At the r2SCAN meta-GGA level, Sr2NiPt3Si4 (P-4m2) shows an energy above hull of 52 meV/atom, a cohesive energy of 5.27 eV/atom, a states at Fermi level of 0.46 per eV per atom, an unenhanced Sommerfeld coefficient of 10.9 mJ/(mol K²), a density of 8.64 g/cm³ and a formation energy with spin-orbit coupling of -0.865 eV/atom. At the r2SCAN meta-GGA level, Mg2AgAu2 (P4/mbm) shows an energy above hull of 67 meV/atom, a cohesive energy of 3.05 eV/atom, a states at Fermi level of 0.31 per eV per atom, an unenhanced Sommerfeld coefficient of 3.65 mJ/(mol K²), a density of 9.92 g/cm³ and a formation energy with spin-orbit coupling of -0.431 eV/atom.